Simulation summary

We ran HSE06 on the (100) surface plane of RhPd$_2$Cu$_5$ (space group No. 139) (7.6 Å thick film) (remark: doubtful) and found that its density of states within about 0.2 eV of the Fermi energy is 0.341 states/eV per atom.
When half-Heusler ErPtBi is calculated with HSE06, the density of states within about 0.2 eV of the Fermi energy is 0.030 states/eV per atom, the spin polarization P close to the Fermi level is -8.46 % and the maximum site-projected spin moment is 3.022 μB.
We ran optB88-vdW on ordered Ge$_{0.5}$Si$_{3.5}$C (space group No. 160) ((0001) biaxial strain, ε = -2%) and found that its density of states within about 0.2 eV of the Fermi energy is 0.142 states/eV per atom.
We ran HSE06 on SrCu$_2$GeSi (space group No. 107) and found that its density of states within about 0.2 eV of the Fermi energy is 0.274 states/eV per atom.
When Al$_4$Ni$_3$Ag (space group No. 115) (+1.6% axial strain in the [001] direction) is calculated with PBEsol, the density of states within about 0.2 eV of the Fermi energy is 0.328 states/eV per atom, the total energy per atom referenced to zero strain is 1.624 meV atom⁻¹ and the σ (uniaxial, tension positive) is 2.529 GPa.
We ran r²SCAN on YNiCuZn (space group No. 160) and found that its density of states within about 0.2 eV of the Fermi energy is 0.540 states/eV per atom and its mean Fermi velocity ⟨v$_F$⟩ is 5.452 10⁵ m/s.
We ran WC on InB3P2Sb2 (space group P3m1) and found that its density of states within about 0.2 eV of the Fermi energy is 0.138 states/eV per atom.
When fcc Pd ((111) biaxial strain, ε = +0.75%) is calculated with AM05, the density of states within about 0.2 eV of the Fermi energy is 2.229 states/eV per atom, the mean Fermi velocity ⟨v$_F$⟩ is 2.965 10⁵ m/s, the total energy per atom referenced to zero strain is 1.505 meV atom⁻¹ and the mean biaxial stress (tension positive) is 2.210 GPa.